Simulation summary

We ran GFN1-xTB (tight binding) on Al1 As2 Ga1 (P3m1) and found that its conventional cell volume is 91.22 Å³ and its number of formula units Z is 1.

We ran PBEsol on Au1 Bi1 In2 Sn1 (P3m1) and found that its volume of the conventional unit cell (5 atoms) is 133.6 Å³.

We ran PBEsol on Cd3 Hg1 Te4 (P-4m2) and found that its volume of the conventional unit cell is 274.5 Å³ and its number of formula units Z is 1.

We ran r2SCAN on YLuGe2O7 (C2) and found that its volume of the conventional unit cell (22 atoms) is 304.9 Å³.

We ran PBEsol on Cu2 Ga1 La1 Sn1 (P4/nmm) and found that its unit cell volume is 192.8 Å³ and its number of atoms in the cell is 10.

When Ag2 Al1 Au2 (Cmc2_1) is calculated with r2SCAN, the volume of the conventional unit cell (Z = 4) is 347.0 Å³.

When Mo1 Rh1 Ta6 W4 (Imm2) is calculated with HSE06, the volume of the conventional unit cell is 397.1 Å³, the number of atoms in the cell is 24 and the volume per atom is 16.55 Å³.

When Li1 Os1 Sn1 V1 (F-43m) is calculated with PBEsol, the cell volume V (16 atoms) is 232.7 Å³.

We ran SevenNet-0 (machine-learned potential) on Al5 As2 Ga1 N4 (P31m) and found that its volume of the unit cell (12 atoms) is 174.0 Å³.

When Fe1 La4 S10 Sb2 (Pbcm) is calculated with PBE0, the unit cell volume (Z = 4) is 1539 Å³.

We ran SCAN on iron (Fe) (Fm-3m) (remark: doubtful) and found that its unit cell volume (4 atoms) is 47.67 Å³ and its volume per atom is 11.92 Å³.

When Ba2NiAl (R3m) is calculated with HISS, the unit-cell volume (hexagonal axes) is 451.4 Å³, the number of formula units Z is 3 and the volume per atom is 37.61 Å³.

When Heusler TiFe2Sn (Fm-3m) is calculated with PBEsol, the unit cell volume is 211.6 Å³ and the number of formula units Z is 4.

When germanium diselenide (GeSe2) (P-3m1) is calculated with optB88-vdW, the unit cell volume is 72.48 Å³ and the number of atoms in the cell is 3.

When K1 Se4 Si1 Y1 (P2_1) is calculated with r2SCAN, the volume of the unit cell is 395.7 Å³ and the number of atoms in the cell is 14.

We ran MACE-MPA-0 (machine-learned potential) on lanthanum scandate (LaScO3) (P3m1) and found that its conventional cell volume is 71.28 Å³, its number of formula units Z is 1 and its volume per atom is 14.26 Å³.

When Mo1 N4 Ti3 (Pm-3m) is calculated with r2SCAN, the unit cell volume (Z = 1) is 77.04 Å³.

We ran r²SCAN+rVV10 on Cu2 Ge2 Ni3 (R-3m) and found that its cell volume V (hexagonal axes, Z = 3) is 251.0 Å³.

We ran r2SCAN on C5 Mo1 Zr4 (R-3m) and found that its volume of the unit cell (hexagonal axes, Z = 3) is 372.9 Å³.

We ran rev-vdW-DF2 on Ge2TeSe2S4 (C2/m) and found that its unit-cell volume (18 atoms) is 408.9 Å³.

We ran r2SCAN on In2 Ni9 Y1 (R-3m) and found that its unit-cell volume (hexagonal axes, 36 atoms) is 480.2 Å³.

We ran r2SCAN on Mg7 Zn1 (P-6m2) and found that its volume of the unit cell is 169.5 Å³ and its number of formula units Z is 1.

When CsHS (R3m) is calculated with optPBE-vdW, the cell volume (hexagonal axes, Z = 3) is 278.3 Å³.

We ran r²SCAN+rVV10 on Bi2 O1 Sr3 (Pbam) and found that its unit cell volume is 730.6 Å³ and its number of atoms in the cell is 24.

When ZnTaN2 (P-6m2) is calculated with PET-OMat-S (machine-learned potential), the volume of the unit cell (4 atoms) is 42.99 Å³.

When Al2GaPO7 (Cm) is calculated with LDA, the unit cell volume is 225.3 Å³, the number of formula units Z is 2 and the volume per atom is 10.24 Å³.

We ran HSE06+D3 on B1 Bi3 O9 Te1 (P6_3) and found that its volume of the conventional unit cell (Z = 2) is 381.1 Å³ and its volume per atom is 13.61 Å³.

We ran PET-OMat-S (machine-learned potential) on Al2 As1 In1 P2 (P6_3mc) and found that its cell volume V is 281.8 Å³ and its number of formula units Z is 2.

When Se3 V2 (R-3c) is calculated with r2SCAN (remark: not the ground state; doubtful), the unit-cell volume (hexagonal axes, Z = 6) is 554.8 Å³.

When ZrRhPdAg (Pmmm) is calculated with PET-OMat-S (machine-learned potential), the volume of the conventional unit cell is 66.40 Å³, the number of atoms in the cell is 4 and the volume per atom is 16.60 Å³.

We ran PBE on Sc4GeO8 (C2/m) and found that its volume of the conventional unit cell is 320.5 Å³, its number of atoms in the cell is 26 and its volume per atom is 12.33 Å³.

When Ga1 Ge1 Na1 Se4 (I-4) is calculated with MACE-MPA-0 (machine-learned potential), the cell volume is 385.8 Å³, the number of formula units Z is 2 and the volume per atom is 27.56 Å³.